First-principles data

GGA-PBEsol gives ordered In0.5Al0.5Sb in F-43m a unit-cell volume of 2040 Å³ and a number of atoms in the cell of 64. GGA-PBEsol gives HfFePd6 in P4/mmm (remark: not the ground state) a unit-cell volume of 236.6 Å³ and a number of atoms in the cell of 16. r²SCAN predicts that LiMnPuO6 in P-31c has a volume of the unit cell of 208.1 Å³ and a number of atoms in the cell of 18. r²SCAN gives WIr2 in Pbcm a conventional cell volume of 352.3 Å³ and a number of atoms in the cell of 24. r2SCAN+rVV10 predicts that Sr3As11P3 in P1 has a cell volume of 449.1 Å³ and a number of formula units Z of 1. r2SCAN+rVV10 gives Ag2AuCl4 in Cmmm a unit cell volume (Z = 4) of 633.9 Å³. GGA-PBE gives ordered InP0.25As0.5Sb0.25 in Cm a unit cell volume (16 atoms) of 491.5 Å³. GFN1-xTB (tight binding) gives zinc-blende Si0.5Ge0.5 a volume of the conventional unit cell (8 atoms) of 185.2 Å³ and a volume per atom of 23.15 Å³.